formula & symmetry & case & theory & remark & result & expt. \\
\hline
Zn$_{11}$NiCa & #12 & - & r²SCAN & - & E$_{hull}$ 38 meV/atom; atomization energy per atom 1.95 eV atom⁻¹; DOS at the Fermi level 0.36 per eV per atom; unenhanced Sommerfeld coefficient γ 10.9 mJ/(mol K²); ρ$_{calc}$ 7.01 g/cm^3 & - \\
PtBa$_{2}$As$_{2}$ & #12 & - & r²SCAN+rVV10 & - & E$_{hull}$ 39 meV/atom; atomization energy per atom 4.51 eV atom⁻¹; DOS at the Fermi level 0.40 per eV per atom; unenhanced Sommerfeld coefficient γ 4.70 mJ/(mol K²); ρ$_{calc}$ 7.21 g/cm^3; energy of formation including the spin-orbit interaction -1.160 eV atom⁻¹ & - \\
In2Cr3O8 & C2/m & - & r²SCAN & - & E$_{hull}$ 21 meV/atom; atomization energy per atom 5.05 eV atom⁻¹; DOS at the Fermi level 0.35 per eV per atom; unenhanced Sommerfeld coefficient γ 10.8 mJ/(mol K²); ρ$_{calc}$ 5.90 g/cm^3 & - \\
non-crystalline W$_{77}$Cu$_{23}$ (at.%) & - & - & r²SCAN & a learned potential made the glass; some cells are partly ordered & DOS at the Fermi level 0.62 per eV per atom; Sommerfeld parameter γ without mass enhancement 1.8 ×10⁻⁴ k_B/K per atom & - \\
Co$_{5}$NiS$_{8}$ & #216 & - & r²SCAN & - & vibrational entropy at 50 K 13 J/(mol K); vibrational entropy at 100 K 66 J/(mol K); vibrational entropy at 200 K 202 J/(mol K); vibrational entropy at 298 K 315 J/(mol K); vibrational entropy at 600 K 540 J/(mol K); vibrational entropy at 1000 K 714 J/(mol K) & - \\
GaBaAsF & #129 & - & r²SCAN & - & E$_{hull}$ 93 meV/atom; atomization energy per atom 4.14 eV atom⁻¹; DOS at the Fermi level 0.16 per eV per atom; unenhanced Sommerfeld coefficient γ 1.56 mJ/(mol K²); ρ$_{calc}$ 5.56 g/cm^3 & - \\
Ru$_{2}$La$_{3}$Si$_{4}$ & #12 & - & r²SCAN & - & E$_{hull}$ 83 meV/atom; atomization energy per atom 5.58 eV atom⁻¹; DOS at the Fermi level 0.59 per eV per atom; unenhanced Sommerfeld coefficient γ 12.51 mJ/(mol K²); ρ$_{calc}$ 6.31 g/cm^3 & - \\
non-crystalline Ta$_{64}$Ca$_{16}$Fe$_{11}$Au$_{9}$ (at.%) & - & - & r²SCAN & a learned potential made the glass; the alloy has partly unmixed & vibrational entropy at 300 K 4.96 k_B per atom; zero-point vibrational energy (ZPVE) 23.4 meV/atom & - \\
ordered LaP$_{0.5}$As$_{0.5}$ & #166 & - & r²SCAN & - & lowest q = 0 optical phonon frequency ν$_{opt}$ (minus sign if imaginary) 94.73 1/cm; average linear thermal expansion coefficient at 300 K 9.536 ×10⁻⁶ K⁻¹; basal-plane linear expansion coefficient α$_{⊥}$ at 300 K 10.14 ×10⁻⁶ K⁻¹; c-axis coefficient of thermal expansion (CTE) at 300 K 8.333 ×10⁻⁶ K⁻¹; macroscopic Grüneisen parameter at 300 K 1.507; heat capacity at constant pressure (300 K) 48.46 J/(mol K) & - \\
Ba2NiZn6 & P-3m1 & - & r²SCAN & - & E$_{hull}$ 136 meV/atom; atomization energy per atom 2.06 eV atom⁻¹; DOS at the Fermi level 0.52 per eV per atom; unenhanced Sommerfeld coefficient γ 11.16 mJ/(mol K²); ρ$_{calc}$ 5.70 g/cm^3 & - \\
NiFeMo$_{2}$ & #123 & - & r²SCAN & - & E$_{hull}$ 197 meV/atom; atomization energy per atom 5.00 eV atom⁻¹; DOS at the Fermi level 0.71 per eV per atom; unenhanced Sommerfeld coefficient γ 6.72 mJ/(mol K²); ρ$_{calc}$ 9.62 g/cm^3 & - \\
YScPd4Ga2 & P-6m2 & - & r²SCAN & - & E$_{hull}$ 14 meV/atom; atomization energy per atom 4.67 eV atom⁻¹; DOS at the Fermi level 0.55 per eV per atom; unenhanced Sommerfeld coefficient γ 10.40 mJ/(mol K²); ρ$_{calc}$ 8.16 g/cm^3 & - \\
ScNi2Cu & P4/mmm & - & r²SCAN & - & E$_{hull}$ 50 meV/atom; atomization energy per atom 4.62 eV atom⁻¹; DOS at the Fermi level 0.29 per eV per atom; unenhanced Sommerfeld coefficient γ 2.72 mJ/(mol K²); ρ$_{calc}$ 7.36 g/cm^3 & - \\
Sc2PS & R-3m & - & r²SCAN & - & E$_{hull}$ 0.0 meV/atom; atomization energy per atom 5.56 eV atom⁻¹; DOS at the Fermi level 0.37 per eV per atom; unenhanced Sommerfeld coefficient γ 3.44 mJ/(mol K²); ρ$_{calc}$ 3.47 g/cm^3 & - \\
Zn$_{3}$CuRu & #63 & - & r²SCAN & - & E$_{hull}$ 88 meV/atom; atomization energy per atom 2.98 eV atom⁻¹; DOS at the Fermi level 0.37 per eV per atom; unenhanced Sommerfeld coefficient γ 4.40 mJ/(mol K²); ρ$_{calc}$ 9.12 g/cm^3 & - \\
TiSnS3Se & Pm & at 4 GPa & PBEsol+DMFT & - & linear specific heat coefficient γ 2.880 mJ/(mol K²) & - \\
Mn3Co3Ga2 & R3m & - & r²SCAN, harmonic & - & band-edge frequency ratio f$_{upper}$/f$_{lower}$ of the first phononic bandgap calculated with r2SCAN (1 if no gap exists) 1; r2SCAN zero-point vibrational energy 38.5 meV/atom; r²SCAN-calculated S$_{vib}$ at 298 K 219.2 J/(mol K); C$_{V}$ per unit volume at 298 K (r²SCAN, harmonic) 3.123 MJ/(m³·K) & - \\
uranium oxide tribromide (UOBr3) & #136 & - & r²SCAN+rVV10 & - & vibrational entropy at 50 K 45.5 J/(mol K); vibrational entropy at 100 K 96.5 J/(mol K); vibrational entropy at 200 K 166.0 J/(mol K); vibrational entropy at 298 K 211.5 J/(mol K); vibrational entropy at 600 K 295.5 J/(mol K); vibrational entropy at 1000 K 358.5 J/(mol K) & - \\
Mg3Rh3Zn & Cmmm & - & r²SCAN & - & E$_{hull}$ 45 meV/atom; atomization energy per atom 3.70 eV atom⁻¹; DOS at the Fermi level 0.38 per eV per atom; unenhanced Sommerfeld coefficient γ 6.30 mJ/(mol K²); ρ$_{calc}$ 6.56 g/cm^3 & - \\
ordered W$_{0.5}$Mo$_{0.5}$Al & #99 & - & r²SCAN & - & E$_{hull}$ 85 meV/atom; atomization energy per atom 5.38 eV atom⁻¹; DOS at the Fermi level 0.39 per eV per atom; unenhanced Sommerfeld coefficient γ 1.84 mJ/(mol K²); ρ$_{calc}$ 9.07 g/cm^3; energy of formation including the spin-orbit interaction -0.173 eV atom⁻¹ & - \\
MoIr4Al5 & P4/mmm & - & PBEsol+DMFT & - & linear specific heat coefficient γ 14.35 mJ/(mol K²) & - \\
hcp copper (Cu) & - & - & r²SCAN & - & E$_{hull}$ 9 meV/atom; atomization energy per atom 3.89 eV atom⁻¹; DOS at the Fermi level 0.31 per eV per atom; unenhanced Sommerfeld coefficient γ 0.74 mJ/(mol K²); ρ$_{calc}$ 9.22 g/cm^3 & Cu (Fm-3m): cohesive energy 3.52 eV per atom (sublimation energy), Sommerfeld coefficient 0.695 mJ/(mol K²) (critically evaluated literature value); Cu (phase not stated): density 8.95 g/cm³ (4.2 K, OFHC) \\
PtCo$_{2}$ & #139 & (110)-oriented surface, 5.6 Å film & PBEsol+DMFT & - & linear specific heat coefficient γ 86.67 mJ/(mol K²) & - \\
PdNi$_{2}$F$_{8}$ & #12 & - & r²SCAN+U & - & C$_{V}$ at 50 K 35 J/(mol K); C$_{V}$ at 100 K 100 J/(mol K); C$_{V}$ at 200 K 186 J/(mol K); C$_{V}$ at 298 K 224 J/(mol K); C$_{V}$ at 600 K 260 J/(mol K); C$_{V}$ at 1000 K 270 J/(mol K) & - \\